First-principles data

With r2SCAN+rVV10, we obtain for the thorium plutonium bromide ThPuBr5 (P21/m) a DOS(EF) (with SOC) of 0.41 per eV per atom.
Calculations on Ag2Sb2MnSe6 (C2) (44% unlike-species pairs, C2 ordering) with r2SCAN+rVV10 (remark: doubtful: it includes the strain energy of another functional's geometry) yield an energy per atom referenced to the C2/m atomic arrangement of 6.504 meV per atom.
With r2SCAN meta-GGA, we obtain for the Hf-Zr-W compound HfZr3W8 (R3m) an absorption cross section per particle volume (C_abs/V) for a small sphere immersed in water, 400 to 700 nm of 9.4 μm²/μm³ and an absorption cross section per particle volume (C_abs/V) for a small sphere immersed in water, 700 to 1350 nm of 3.3 μm²/μm³.
Calculations on scandium(III) selenide (P-31c) with r2SCAN meta-GGA yield a selenium electric field gradient (Vzz) of -4.06 ×10²¹ V/m² and an EFG asymmetry parameter η at the Se site of 0.76.
With r2SCAN meta-GGA, we obtain for the Ti-Cu-Au-In compound TiCuAuIn (F-43m) an average net Bader charge per Ti atom of 1.41 e, an average net Bader charge per Cu atom of -0.45 e, an average net Bader charge per Au atom of -1.33 e and an average net Bader charge per In atom of 0.37 e.
With r2SCAN meta-GGA, we obtain for the (001) surface of Zr2As2TeSe (Imm2) (terminated by Te over Zr) a workfunction of 5.77 eV.
With r2SCAN+rVV10 with HSE06 band edges, we obtain for cubic gold (110)/tetragonal AlInP2 (100) [zincblende (110)] (remark: this method failed a lab check: a barrier's change between two metals on one substrate) an electron barrier height of 1.08 eV and a hole barrier height of 1.11 eV.
With r2SCAN+rVV10, we obtain for zinc phosphorus triselenide (R-3) a VB1–VB2 splitting of 0.39 eV.
Calculations on the strontium calcium oxide SrCa4O5 (I4/m) with HSE06 hybrid DFT yield a calculated Eg^dir of 5.23 eV.
With r2SCAN meta-GGA, we obtain for W2AlSi (P4mm) a W 5d projected DOS at the Fermi level (states/eV per W atom) of 0.41, an Al 3p projected DOS at the Fermi level (states/eV per Al atom) of 0.065 and a Si 3p projected DOS at the Fermi level (states/eV per Si atom) of 0.056.
Calculations on C24H24CuN6O8S2 (P-1) with r2SCAN+rVV10 yield an E above hull of 250 meV per atom, a cohesive energy of 4.91 eV atom⁻¹ and a volumetric mass density of 1.86 g/cm3.
With r2SCAN meta-GGA, we obtain for lithium azide (C2/m) a highest longitudinal-optic (LO) polar mode frequency of 2302 cm^-1.
Calculations on the aluminum vanadium oxide Al2V2O7 (C2/c) with r2SCAN+U yield an effective DOS Nv (T = 300 K) of 1e+20 cm⁻³, a splitting between the top valence band and the next same-spin band of 0.00 eV and a depth of the opposite-spin valence-band top below the VBM of 2.43 eV.
With HSE06 hybrid DFT, we obtain for C on Si's site next to Mg on Si's site in α-quartz SiO2 (P3221) (remark: C_Si–Mg_Si(+2) can rearrange into a lower defect; the host may rearrange around C_Si–Mg_Si(+2); C_Si–Mg_Si can rearrange into a lower defect) a net spin magnetic moment ms at defect charge +2 of 2 μ_B.
With r2SCAN meta-GGA, we obtain for V10Os (C2/m) an average Os-site bond length (8 nearest neighbors) of 2.581 Å.
Calculations on the barium strontium calcium sulfide BaSr2CaS4 (P2/m) with r2SCAN meta-GGA yield a lowest Γ-point phonon frequency excluding acoustic modes (imaginary reported as negative) of 80.86 cm^-1, a κl,avg (300 K) of 4.566 W m⁻¹ K⁻¹ and a Tr(κL)/3 at 300 K with zero isotopic mass variance of 4.595 W m⁻¹ K⁻¹.
Calculations on the Ca-Al compound Ca2Al (I4/mmm) with r2SCAN meta-GGA yield a calcium electric field gradient (Vzz) of -0.10 ×10²¹ V/m², an EFG asymmetry parameter η at the Ca site of 0.00, an absolute value of the nuclear quadrupole coupling constant of calcium of 0.096 MHz, a highest nuclear quadrupole resonance frequency of calcium of 0.020 MHz, an aluminum electric field gradient (Vzz) of -0.82 ×10²¹ V/m² and an EFG asymmetry parameter η at the Al site of 0.00.
Calculations on Mg3GeI8 (R-3m) with r2SCAN+rVV10 yield a magnesium electric field gradient (Vzz) of -0.04 ×10²¹ V/m², an EFG asymmetry parameter η at the Mg site of 0.47, an absolute value of the nuclear quadrupole coupling constant of magnesium of 0.192 MHz, a highest nuclear quadrupole resonance frequency of magnesium of 0.055 MHz and a germanium electric field gradient (Vzz) of 0.039 ×10²¹ V/m².
With r2SCAN with HSE06 band edges, we obtain for the As self-interstitial (As(i)) in lithium hexafluoroarsenate (R-3) (optimal growth conditions for forming the defect) (remark: further charges may be stable) a defect formation energy of the +1 charge state for EF at the valence band edge of -2.65 eV.
With r2SCAN+rVV10, we obtain for amorphous Si22.2B8.6Al6.6Y3.7O31.2N27.7 (remark: a learned potential made the glass) a mean Born charge of Al of 2.81 e, a mean Born charge of B of 2.05 e, a mean Born charge of N of -2.22 e, a mean Born charge of O of -1.92 e, a mean Born charge of Si of 3.22 e and a mean Born charge of Y of 3.62 e.
Calculations on C on N's site next to interstitial Li in wurtzite GaN (P63mc) with r2SCAN meta-GGA yield an association energy for C(N)× + Li(i)• ⇌ (C(N)-Li(i))• (isolated defects minus complex) of 0.20 eV and an association energy for C(N)′ + Li(i)• ⇌ (C(N)-Li(i))× (isolated defects minus complex) of 0.66 eV.
With r2SCAN meta-GGA, we obtain for the (100) surface of Mg-Co compound Mg13Co (C2/m) (terminated by Mg over 2 Mg) a workfunction of 3.78 eV.
With r2SCAN meta-GGA, we obtain for the Mg-Hf-Ru compound MgHf5Ru6 (Immm) a Hf–Ru nearest-neighbor distance of 2.73 Å and a Mg–Ru nearest-neighbor distance of 2.80 Å.
With r2SCAN meta-GGA, we obtain for the cesium zinc plutonium fluoride Cs2Zn3PuF12 (R-3m) a spontaneous magnetization of 0.16 T.